Crystal & Space group & Functional & Result \\
\hline
CoHfScSi2 & C2/m & DFT (r2SCAN) & (ρλ)_max (worst transport axis) 38.9 ×10⁻¹⁶ Ω m²; spin polarization P of the electric current 19 % \\
Al4AuBa2Ga3 & P-4m2 & DFT (r2SCAN) & (ρλ)_max (worst transport axis) 47.9 ×10⁻¹⁶ Ω m² \\
AuLa2Pd3 & Fmmm & DFT (r2SCAN) & (ρλ)_max (worst transport axis) 28.6 ×10⁻¹⁶ Ω m² \\
As2SiTe3Y6 & C2/m & r2SCAN+rVV10 & (ρλ)_max (worst transport axis) 34.5 ×10⁻¹⁶ Ω m² \\
FeLa4Ni3O12 & P-1 & r2SCAN+U & (ρλ)_max (worst transport axis) 64.2 ×10⁻¹⁶ Ω m²; spin polarization P of the electric current 100 % \\
PS3Sc6Se2 & C2/m & DFT (r2SCAN) & (ρλ)_max (worst transport axis) 30.1 ×10⁻¹⁶ Ω m² \\
NiP2Zr & P4/nmm & DFT (r2SCAN) & (ρλ)_max (worst transport axis) 61.6 ×10⁻¹⁶ Ω m² \\
MnRu4V5 & P4/mmm & DFT (r2SCAN) & (ρλ)_max (worst transport axis) 15.1 ×10⁻¹⁶ Ω m²; spin polarization P of the electric current 32 % \\
AuIn2Ga2 & P4/mbm & DFT (r2SCAN) & (ρλ)_max (worst transport axis) 12.0 ×10⁻¹⁶ Ω m² \\
Cu6Ga3Zn & P21/m & DFT (r2SCAN) & (ρλ)_max (worst transport axis) 10.4 ×10⁻¹⁶ Ω m² \\
AuN2SiTi4 & P-6m2 & DFT (r2SCAN) & (ρλ)_max (worst transport axis) 60.4 ×10⁻¹⁶ Ω m² \\
Ag2Al4Ca3 & C2/m & DFT (r2SCAN) & (ρλ)_max (worst transport axis) 33.5 ×10⁻¹⁶ Ω m² \\